Computed values

Bi3O4 (space group P1) / r²SCAN+rVV10 / unit-cell volume 1130 Å³ / number of formula units Z 9 / volume per atom 17.93 Å³
KLaHfZrO6 (space group #8) / r²SCAN-L / conventional cell volume 376.7 Å³ / number of formula units Z 2
Sc2HfB6 (space group #191) / DFT (r2SCAN) / cell volume (Z = 1) 89.77 Å³
FeCo4Pd5PtCu (space group Pm) / MACE-MPA-0 (machine-learned potential) / conventional cell volume 163.5 Å³ / number of formula units Z 1 / volume per atom 13.63 Å³
Th2NbN3 (space group #71) / r²SCAN+rVV10 / unit cell volume (Z = 2) 185.6 Å³ / volume per atom 15.47 Å³
TiPtSi2 (space group #47) / PET-OMAD-S (machine-learned potential) (remark: doubtful: it relaxed to a cell whose proportions differ from the given one's by over 8%) / unit-cell volume (4 atoms) 55.06 Å³ / volume per atom 13.77 Å³
MnTiO3-II / r²SCAN+U+rVV10 / volume of the conventional unit cell (hexagonal axes, 30 atoms) 320.1 Å³
Rb3K2CuP2 (space group R-3m) / optB88-vdW / unit cell volume (hexagonal axes) 738.9 Å³ / number of formula units Z 3
stannite Cu2CdSnSe4 / DFT (r2SCAN) / cell volume (16 atoms) 393.4 Å³ / volume per atom 24.59 Å³
Tl2Pu2Br7 (space group #65) / r²SCAN+rVV10 / unit cell volume (Z = 2) 752.4 Å³
Mg2GeSnO6 (space group #146) / DFT (r2SCAN) / volume of the unit cell (hexagonal axes) 313.8 Å³ / number of formula units Z 3
Y3Ga3AlGe2 (space group #189) / DFT (r2SCAN) / unit cell volume (Z = 1) 182.6 Å³
Ga3N2P (space group #156) / DFT (PBEsol) / conventional cell volume 167.8 Å³ / number of formula units Z 2
InGa5AlSb7 (space group R3m) / PET-OMat-S (machine-learned potential) / unit cell volume (hexagonal axes) 1300 Å³ / number of atoms in the cell 42
Si4C3Sn (space group #156) / GFN1-xTB (tight binding) / volume of the conventional unit cell (Z = 1) 110.9 Å³
PF5 (space group #194) / vdW-DF2 / unit cell volume 148.2 Å³ / number of atoms in the cell 12 / volume per atom 12.35 Å³